First-principles data

- RbTaOI3Br [P1]: r²SCAN+D3(BJ) average nearest-neighbor distance for iodine atoms 2.774 Å